DFT results

Task: estimate the rSCAN result for antifluorite Mg₂Si ((001) plane strained biaxially by -2.25%, remaining dimensions unchanged).
Answer: calculated smallest direct gap 2.447 eV
Experimentally, unstrained Mg2Si (Fm-3m) has a smallest direct gap of 2.17 eV.

Task: estimate the GGA-PBE result for ZnAl₂S₂Se₂ (#35).
Answer: mean electron effective mass 0.22 m_e

Task: estimate the r2SCAN+rVV10 result for WTc₂As (#225).
Answer: net magnetic moment 0.2 μB/atom

Task: estimate the r²SCAN result for a (311)-oriented surface of AcPt₂Si₂ (#12).
Answer: surface energy 1.2 J/m2